DFT results

r2SCAN+rVV10 predicts that ScSbSe2 (space group Pmc21, no. 26) (NM calculation) has a formation energy per atom of -1.25 eV per atom.
r2SCAN meta-GGA gives Hf2As (space group P-62m, no. 189) a formation energy per atom of -0.81 eV per atom.
r2SCAN+U predicts that ZnNi9O10 (space group P-1, no. 2) has a formation energy per atom of -1.27 eV per atom.
HSE06 hybrid DFT predicts that ZrTiMo (space group I4mm) (remark: doubtful: it includes the strain energy of another functional's geometry) has a formation energy per atom of 0.03 eV per atom.
DFT-LDA gives AgCuAl2Te4 (space group I-42m, no. 121) a formation energy per atom of -0.31 eV per atom.
PET-MAD-S 1.6 (machine-learned potential) gives HfCu2Zn (space group P4/mmm) a formation energy per atom of -0.03 eV per atom.
PET-OMat-S (machine-learned potential) predicts that Co2Cu3Al4 (space group Pmmm) has a formation energy per atom of 0.17 eV per atom.
SOGGA11 gives Pb3MgSe4 (space group R-3m, no. 166) a formation energy per atom of -0.69 eV per atom.
DFT (PBEsol) gives Hf2VGe2 (space group P4/mbm) a formation energy per atom of -0.65 eV per atom.
DFT (PBEsol) gives CoAl2 (space group Fddd, no. 70) a formation energy per atom of -0.45 eV per atom.
DFT (PBEsol) gives ScCu4Hg (space group F-43m) a formation energy per atom of -0.26 eV per atom.
In the lab, ZnGeP2 (I-42d) shows a formation enthalpy of -96.7 kJ/mol. r2SCAN meta-GGA predicts that chalcopyrite ZnGeP2 has a formation energy per atom of -0.29 eV per atom.
RPA@r2SCAN gives KYSe2 (space group P-3m1, no. 164) a formation energy per atom of -2.00 eV per atom.
r2SCAN+U gives Cu3VO5 (space group P-1, no. 2) a formation energy per atom of -1.34 eV per atom.
r2SCAN meta-GGA predicts that Cs4Ag3F10 (space group I4/mmm, no. 139) has a formation energy per atom of -2.17 eV per atom.
PET-OMAD-S (machine-learned potential) predicts that Sr4BrCl7 (space group P-43m, no. 215) has a formation energy per atom of -2.51 eV per atom.